r2SCAN gives the (111) surface plane of Cr (No. 223) (6.8 Å film) a distance between the film's outermost nuclei of 5.924 Å.